Simulation summary

low quartz (SiO₂), C–vacancy defect pair (CSi–VO) by hybrid DFT (HSE06) (remark: some electrons of C_Si–v_O(-3) may be the host's own; C_Si–v_O(-3) may not be converged) → net spin magnetic moment m_s at defect charge -3 1 Bohr magnetons